First-principles data

* Ca6SiBi2 (P-62m): r2SCAN+rVV10 log moment slope with log volume 0.20, hydrostatic bulk modulus 37.4 GPa
* Al2 C3 N3 Zr8 (P-3m1, #164): r2SCAN mean Bader charge (Zr) 1.75 e, mean Bader charge (Al) -0.95 e, mean Bader charge (C) -2.07 e, mean Bader charge (N) -1.97 e
* FePtAl (P63/mmc): r2SCAN density 10.95 g/cm³, mean distance to the nearest neighbour 2.532 Å, lattice constant a 4.303 Å, lattice constant c 5.258 Å, mean distance from the Fe site to its 14 nearest neighbours 2.785 Å
* AgHg2GaS4 (silver mercury gallium sulfide) (I-42m, #121), La_Hg, growth conditions giving the lowest defect formation energy: r2SCAN with HSE06 band edges formation energy with Fermi level at valence band top (charge +1) 0.16 eV, formation energy with Fermi level at valence band top (charge 0) 1.34 eV
* wolframite-type ScTaO4 (P2/c): r2SCAN percent change of axes for 1 percent of volume (a) 0.24, percent change of axes for 1 percent of volume (b) 0.45, percent change of axes for 1 percent of volume (c) 0.32
* Sr2Rh3Ga5 (Ibam): r2SCAN states at the Fermi level 0.50 per eV per atom
* manganese nitrate (Pa-3, #205): r2SCAN+U and HSE06 highest polar longitudinal frequency 1476 cm-1
* CrIr2Pt (P4/mmm): r2SCAN nearest neighbours (Cr–Ir) 2.71 Å, nearest neighbours (Ir–Pt) 2.71 Å
* magnesium orthoborate (Pnnm, #58), holes: HSE06 with spin–orbit coupling highest power factor over relaxation time (300 K) 19 ×10¹⁰ W/(m K² s), highest power factor over relaxation time (600 K) 33 ×10¹⁰ W/(m K² s), highest power factor over relaxation time (900 K) 39 ×10¹⁰ W/(m K² s)
* cubic HfW2(100)/triclinic HfZrO4(001) [baddeleyite (001)] interface: r2SCAN+rVV10 shortest distance across 2.08 Å, interface dipole -0.134 eV
* Ga1 O6 Ru1 Sb1 (P4_2nm, #102): r2SCAN Curie Weiss temperature -72 K
* HfSSe on WS2: HSE06 with r2SCAN's spin-orbit shift calculated lower sheet's gap 2.04 eV, calculated upper sheet's gap 1.41 eV